First-principles data

cubic Mg7TiH16 in Fm-3m, No. 225
functional: HSE06
sizes of the largest moments within atomic spheres (Ti): 0.87 μB

ponomarevite (K4Cu4OCl10)
functional: HSE06
sizes of the largest moments within atomic spheres (Cu): 0.69 μB

LiMgPtO4 in Imma
functional: HSE06
sizes of the largest moments within atomic spheres (Pt): 0.34 μB
sizes of the largest moments within atomic spheres (O): 0.24 μB

CuTaO3F in P-1
functional: HSE06
sizes of the largest moments within atomic spheres (Cu): 0.77 μB
sizes of the largest moments within atomic spheres (O): 0.11 μB

rhombohedral Zn2V3O8 in R-3m, No. 166
functional: HSE06
sizes of the largest moments within atomic spheres (V): 0.82 μB

AgW2O2Br6 in Cm
functional: HSE06
sizes of the largest moments within atomic spheres (W): 0.65 μB
sizes of the largest moments within atomic spheres (O): 0.10 μB

tetragonal CrO(PO4) in P4/n, No. 85
functional: HSE06
sizes of the largest moments within atomic spheres (Cr): 0.85 μB
sizes of the largest moments within atomic spheres (O): 0.20 μB

monoclinic Ag2NbF8 in C2/m, No. 12
functional: HSE06
sizes of the largest moments within atomic spheres (Ag): 0.32 μB
sizes of the largest moments within atomic spheres (F): 0.16 μB

triclinic CaVO3 in P-1, No. 2
functional: HSE06
sizes of the largest moments within atomic spheres (V): 0.76 μB

ZnFe3O(PO4)3 in P21/m
functional: HSE06
sizes of the largest moments within atomic spheres (Fe): 4.07 μB
sizes of the largest moments within atomic spheres (O): 0.12 μB

trigonal YFeTeO6 in P-31c, No. 163
functional: HSE06
sizes of the largest moments within atomic spheres (Fe): 4.06 μB

rhombohedral NiSc7Cl12 in R-3, No. 148
functional: HSE06
sizes of the largest moments within atomic spheres (Sc): 0.57 μB

rhombohedral TlVF2 in R-3m, No. 166
functional: HSE06
sizes of the largest moments within atomic spheres (V): 2.29 μB

K2NaCrF6 in Fm-3m
functional: HSE06
sizes of the largest moments within atomic spheres (Cr): 2.42 μB

KTlMnCl4 in P21/m
functional: HSE06
sizes of the largest moments within atomic spheres (Mn): 4.30 μB

PdIBr4 in P-1
functional: HSE06
sizes of the largest moments within atomic spheres (Pd): 0.51 μB
sizes of the largest moments within atomic spheres (Br): 0.17 μB

monoclinic Na2NiOsO6 in P21/c, No. 14
functional: HSE06
sizes of the largest moments within atomic spheres (Ni): 1.71 μB

orthorhombic Ba2BiFeO5 in Cmc21, No. 36
functional: HSE06
sizes of the largest moments within atomic spheres (Fe): 3.71 μB
sizes of the largest moments within atomic spheres (O): 0.23 μB

TlAgFeCl5 in C2/c
functional: HSE06
sizes of the largest moments within atomic spheres (Fe): 3.92 μB
sizes of the largest moments within atomic spheres (Cl): 0.14 μB

UVO5 in Pbcm
functional: HSE06
sizes of the largest moments within atomic spheres (U): 0.86 μB

BaTi2F11 in Ima2
functional: HSE06
sizes of the largest moments within atomic spheres (F): 0.63 μB

Mg2CrV3O11 in P-1
functional: HSE06
sizes of the largest moments within atomic spheres (Cr): 2.37 μB

Hf3NbSe8 in R-3m
functional: HSE06
sizes of the largest moments within atomic spheres (Nb): 0.28 μB

rhombohedral KRa2Ni2F9 in R3m, No. 160
functional: HSE06
sizes of the largest moments within atomic spheres (Ni): 1.74 μB